When Ge vacancy in pyrochlore Y2Ge2O7 in Fd-3m is calculated with r2SCAN with HSE06 band edges, the luminescence band width at room temperature for capture of an electron by the defect with charge -3 is 0.68 eV.
When EuI₆Pb₂ in R-3m is calculated with r2SCAN+rVV10 shifted to the HSE06 gap, the refractive index for 589 nm light polarised normal to the c axis is 2.26 and the real part of the refractive index for E ∥ c at 589 nm is 2.19.
When lanthanum on the silver site in AgLaOTe in P4/nmm is calculated with HSE06, the (-/2-) double acceptor level above the valence band is 1.77 eV, the (-/2-) double acceptor level below the conduction band is 0.63 eV, the (2-/3-) triple acceptor level above the valence band is 2.15 eV, the (2-/3-) triple acceptor level below the conduction band is 0.25 eV, the (3-/4-) transition level above the valence band is 2.22 eV and the (3-/4-) transition level below the conduction band is 0.18 eV.
When Cu3(PO4)F3 in R3 is calculated with r2SCAN+U, the mean combined spin moment of each Cu atom and the polarization it induces is 1 μ_B.